DFT results

formula; space group; theory; plasma frequency [eV]; rms Fermi velocity [×10⁵ m/s]; resistivity times mean free path [×10⁻¹⁶ Ω m²]; lowest plasma frequency [eV]; highest plasma frequency [eV]; resistivity times mean free path along best axis [×10⁻¹⁶ Ω m²]
Au8In; I4/mmm; DFT (r2SCAN); 7.53; 11.5; 10.4; 7.38; 7.81; 9.71
Ba3In3Sn; C2/m; DFT (r2SCAN); 2.00; 3.36; 42.9; 1.00; 3.12; 18.3